| Compound | Space group | Theory | Result |
|---|---|---|---|
| YRu3AlP | P-6m2 | PBEsol+DMFT | electronic heat capacity coefficient γ 16.998 mJ/(mol K²) |
| V2PdAgS4 | P-3m1 | DFT-r2SCAN | energy above hull 78 meV/atom; cohesive energy 4.33 eV/atom; states at Fermi level 0.44 per eV per atom; unenhanced Sommerfeld coefficient 8.32 mJ/(mol K²); density 5.54 g/cm³ |